BaPr2ZnO5 (space group I4/mcm) | DFT (r2SCAN) | vibrational entropy (50 K): 19.8 J/(mol K) | vibrational entropy (100 K): 70.2 J/(mol K) | vibrational entropy (200 K): 165.6 J/(mol K) | vibrational entropy (298 K): 237.6 J/(mol K) | vibrational entropy (600 K): 381.6 J/(mol K) | vibrational entropy (1000 K): 493.2 J/(mol K)
PtMnTi$_{2}$C (space group P4/mmm, No. 123) | DFT (r2SCAN) | energy above hull: 132 meV/atom | cohesive energy: 5.89 eV/atom | states at Fermi level: 0.76 per eV per atom | unenhanced Sommerfeld coefficient: 9.00 mJ/(mol K²) | density: 8.81 g/cm³ | formation energy with spin-orbit coupling: -0.711 eV/atom
PaIn$_{2}$Ba$_{3}$O$_{9}$ (space group P$\bar{3}$m1, No. 164) | DFT (r2SCAN) | energy above hull: 44 meV/atom | cohesive energy: 5.62 eV/atom | states at Fermi level: 0.33 per eV per atom | unenhanced Sommerfeld coefficient: 11.9 mJ/(mol K²) | density: 7.16 g/cm³ | formation energy with spin-orbit coupling: -2.777 eV/atom
Fe$_{9}$HfY$_{2}$ (space group R$\bar{3}$m, No. 166) | DFT (r2SCAN) | energy above hull: 95 meV/atom | cohesive energy: 4.70 eV/atom | states at Fermi level: 0.60 per eV per atom | unenhanced Sommerfeld coefficient: 16.9 mJ/(mol K²) | density: 7.86 g/cm³ | formation energy with spin-orbit coupling: 0.018 eV/atom
Cu2PdSiTe4 (space group I-42m) | r2SCAN+rVV10 | energy above hull: 111 meV/atom | cohesive energy: 3.54 eV/atom | states at Fermi level: 0.53 per eV per atom | unenhanced Sommerfeld coefficient: 10.00 mJ/(mol K²) | density: 6.22 g/cm³ | formation energy with spin-orbit coupling: -0.093 eV/atom
Ru$_{5}$MnTi$_{4}$ (space group P4/mmm, No. 123) | DFT (r2SCAN) | energy above hull: 6 meV/atom | cohesive energy: 6.03 eV/atom | states at Fermi level: 0.35 per eV per atom | unenhanced Sommerfeld coefficient: 8.3 mJ/(mol K²) | density: 8.72 g/cm³
CrRh2 (space group P63/mmc) | PBEsol+DMFT | electronic heat capacity coefficient γ: 7.083 mJ/(mol K²)
a-Te$_{39}$Se$_{35}$Ge$_{26}$ | r2SCAN+rVV10 (remark: a learned potential made the glass) | vibrational entropy at 300 K: 5.32 k_B per atom | zero-point energy: 23.9 meV/atom